DFT results

formula, symmetry, theory, result
KScGe2Br8, No. 2, r2SCAN+rVV10, energy above hull 52 meV/atom; cohesive energy 3.32 eV/atom; density 3.87 g/cm³
C14 TiZn2 (11-20), -, PBEsol, work function 4.5 eV